Simulation summary

r2SCAN+rVV10 run on non-crystalline Si0.88Zr0.12OxNy (N/(N+O) = 0.46) (remark: a learned potential made the glass) finished: minimum thermal conductivity κ_min at 300 K from the Cahill model = 1.3 W/(m K), high-temperature k_min from the Cahill model = 1.7 W/(m K), longitudinal sound velocity = 7.70 km/s, shear wave speed = 4.39 km/s
r2SCAN+rVV10 run on non-crystalline Ga29Ge38Se33 (remark: a learned potential made the glass; its conductivities tend to be high) finished: minimum thermal conductivity κ_min at 300 K from the Cahill model = 0.53 W/(m K), high-temperature k_min from the Cahill model = 0.56 W/(m K), longitudinal sound velocity = 3.89 km/s, shear wave speed = 2.25 km/s
r2SCAN+rVV10 run on non-crystalline Zn0.76Ga0.24O1.12 (remark: a learned potential made the glass) finished: minimum thermal conductivity κ_min at 300 K from the Cahill model = 0.94 W/(m K), high-temperature k_min from the Cahill model = 1.1 W/(m K), longitudinal sound velocity = 5.06 km/s, shear wave speed = 2.53 km/s
r2SCAN+rVV10 run on non-crystalline As33S39Se28 (remark: a learned potential made the glass; its conductivities tend to be high) finished: minimum thermal conductivity κ_min at 300 K from the Cahill model = 0.28 W/(m K), high-temperature k_min from the Cahill model = 0.28 W/(m K), longitudinal sound velocity = 2.27 km/s, shear wave speed = 1.19 km/s